According to r2SCAN, tantalum-boron amorphous alloy (68 at.% Ta and 32 at.% B) (remark: a learned potential made the glass) has a harmonic specific heat at 100 K of 0.103 J g⁻¹ K⁻¹, a harmonic specific heat at 150 K of 0.128 J g⁻¹ K⁻¹, a harmonic specific heat at 200 K of 0.145 J g⁻¹ K⁻¹, a harmonic specific heat at 250 K of 0.158 J g⁻¹ K⁻¹, a harmonic specific heat at room temperature of 0.166 J g⁻¹ K⁻¹ and a harmonic specific heat at 400 K of 0.178 J g⁻¹ K⁻¹.

According to r²SCAN and HSE06, monoclinic SrCuCrS<sub>3</sub> [P2<sub>1</sub>/m] has a largest ω<sub>LO</sub> among the polar modes of 346 cm⁻¹.

At the r²SCAN+rVV10 with HSE06 band edges level, N on Se's site in Cd2ZnSe2S [Cmc21] (remark: further charges may be stable) shows a N<sub>unpaired</sub> (q = 0) of 1 and a N<sub>unpaired</sub> (q = -1) of 0.00.

At the r²SCAN+SOC level, rhombohedral Tl<sub>3</sub>SbS<sub>3</sub> [R3m] (remark: The undoped crystal's own electrons and holes change the coefficient by 10 μV/K or more up to 10¹⁸ per cm³ at 900 K, and the second set's often at heavier doping and lower temperature too. Those values hang on the gap, and on giving electrons and holes the same relaxation time. r2SCAN usually makes a gap too narrow. HSE06 gives these bands a gap of 1.58 eV) shows a Seebeck coefficient at zero doping and T = 900 K of -360 μV/K.

At the r2SCAN level, cubic Gd<sub>3</sub>InN [Pm-3m] shows a single-crystal elastic constant C11 of 169 GPa, a single-crystal elastic constant C12 of 45.0 GPa and a single-crystal elastic constant C44 of 58.8 GPa.

At the r2SCAN level, FrPu2F8 [C2/m] shows a calculated bandgap energy of 0.00 eV.

According to PBEsol, Cd2Mg2SSe3 [P3m1] (remark: doubtful) has a static ε<sub>r</sub> of 8.6.

At the r2SCAN level, tetragonal ordered Hf<sub>0.8</sub>Zr<sub>0.2</sub>N [I4/m] shows a DOS at E<sub>F</sub> with SOC of 0.30 per eV per atom and a cohesive energy E<sub>c</sub> including the spin-orbit interaction of 7.25 eV/atom.

According to r²SCAN+rVV10, a-Si<sub>22.9</sub>La<sub>14.6</sub>O<sub>51.8</sub>N<sub>10.6</sub> (remark: a learned potential made the glass; this method failed its lab check; its conductivities tend to be low) has a κ at room temperature in the Allen-Feldman model of 0.668 W/m-K and a thermal diffusivity at room temperature of 0.338 mm²/s.

At the r2SCAN level, monoclinic Hf<sub>2</sub>Rh<sub>2</sub>SbAs [Pm] shows a calculated bandgap energy of 1.08 eV.

At the r²SCAN+SOC level, rutile tungsten(IV) oxide(1 0 1) surface [P4<sub>2</sub>/mnm] (d<sub>slab</sub> = 4.7 Å) shows a surface energy γ of 1.34 J/m2.

According to r²SCAN+U+rVV10, triclinic V<sub>2</sub>Te<sub>2</sub>O<sub>7</sub>F<sub>2</sub> [P-1] (absolute temperature 300 K) has a C<sub>V</sub> per unit volume of 2.48 MJ/(m³ K).

At the r2SCAN level, cubic Pr<sub>3</sub>Sb<sub>5</sub>O<sub>12</sub> [I-43m] shows a static ε<sub>r</sub> of 19.9.

At the r2SCAN level, BiSc3S6 [P21/m] (at 600 K) shows a median speed of the phonons responsible for heat conduction along the easiest heat-flow direction of 1.6 km s⁻¹ and a median lifetime of phonons carrying heat along the best-conducting direction of 1.0 ps.

At the r2SCAN level, AlRhO3 [P63/mmc] shows a band gap pressure coefficient of 12.8 meV/GPa, a calculated band gap volume deformation potential of -3.10 eV, a calculated rate of change of the minimum vertical gap with the natural logarithm of volume of -2.86 eV and a bulk modulus B of 242 GPa.

According to r2SCAN, Nb4GaC2 [R-3m] has a ħω_p of 4.4 eV, a r.m.s. band velocity at the Fermi level of 0.49 ×10⁶ m/s, a total density of states at E<sub>F</sub> (spin up + spin down) of 0.45 per eV per atom, an electron–phonon coupling constant λ of 0.46, a transport e-ph coupling strength (λ<sub>tr</sub>) of 0.48 and an energy below which phonons contribute 50% of the transport coupling constant λ<sub>tr</sub> of 22 meV.